DFT results

Task: estimate the MACE-MPA-0 (machine-learned potential) result for In2Sc4AlN7 (space group Imm2).
Answer: volume of the conventional unit cell (28 atoms) 321.8 Å³

Q: What does PBEsol give for cadmium diphosphide (space group I4122)?
A: The volume of the conventional unit cell is 259.7 Å³, the number of formula units Z is 4 and the volume per atom is 21.64 Å³.

Task: estimate the r2SCAN result for Li3Hg (space group Pm-3m).
Answer: volume of the conventional unit cell (Z = 1) 70.24 Å³ and volume per atom 17.56 Å³

Q: What does PBE+D3(BJ) give for Hf2TiSe6 (space group C2/m)?
A: The volume of the conventional unit cell (Z = 2) is 413.8 Å³ and the volume per atom is 22.99 Å³.

Task: estimate the r2SCAN result for barium iridate (space group C2/c).
Answer: volume of the conventional unit cell (Z = 12) 822.0 Å³ and volume per atom 13.70 Å³

Task: estimate the r2SCAN+D3(BJ) result for Na2La2NCl5 (space group I4/mmm).
Answer: volume of the conventional unit cell (20 atoms) 542.8 Å³

Q: What does MACE-MPA-0 (machine-learned potential) give for Ba2SrCaTi4O12 (space group I4/mmm)?
A: The volume of the conventional unit cell is 502.1 Å³, the number of atoms in the cell is 40 and the volume per atom is 12.55 Å³.

Q: What does rev-vdW-DF2 give for Pb2Si3C3Sn2 (space group R3m)?
A: The volume of the conventional unit cell (hexagonal axes, 30 atoms) is 547.9 Å³.

Q: What does PBEsol give for CoNiCuGa (space group F-43m)?
A: The volume of the conventional unit cell (16 atoms) is 180.2 Å³.

Q: What does PBEsol give for BTaC2 (space group P3m1)?
A: The volume of the conventional unit cell is 81.16 Å³ and the number of formula units Z is 2.

Task: estimate the r2SCAN+rVV10 result for 4H-niobium diselenide.
Answer: volume of the conventional unit cell (Z = 4) 268.9 Å³

Q: What does r2SCAN give for LiYOS (space group P4/nmm)?
A: The volume of the conventional unit cell is 125.0 Å³ and the number of atoms in the cell is 8.

Q: What does r2SCAN give for Cs2MgSn (space group Cmcm)?
A: The volume of the conventional unit cell (16 atoms) is 743.8 Å³.

Task: estimate the PET-OMAD-S (machine-learned potential) result for In4P3Sb (space group P-43m).
Answer: volume of the conventional unit cell 220.0 Å³, number of formula units Z 1 and volume per atom 27.50 Å³

Task: estimate the r2SCAN result for KMgLuH6 (space group P3m1).
Answer: volume of the conventional unit cell (Z = 1) 92.50 Å³

Task: estimate the r2SCAN result for LiMn2Ge (space group P4/mmm).
Answer: volume of the conventional unit cell (4 atoms) 57.72 Å³